Simulation summary

compound, symmetry, functional, distance to the next valence band [eV]
C4H4Li2O6, C2, r²SCAN+rVV10, 0.02
GaIrSe3, Pnma, DFT (r2SCAN), 0.14
post-perovskite magnesium metagermanate, Cmcm, DFT (r2SCAN), 0.06
Fr3BrF2, Immm, r²SCAN+rVV10, 0.03
Na2SmBiS4, P2/m, DFT (r2SCAN), 0.83
Na3TeO3F3, R3, DFT (r2SCAN), 0.00
C7H7Cl2N, P21/c, r²SCAN+rVV10, 0.00
C5H7Cl2NO2, P21/c, r²SCAN+rVV10, 0.00